V3CdN (space group Pm-3m) by GGA-PBEsol -> lowest zone-center optical phonon frequency (negative if imaginary) 147.4 cm^-1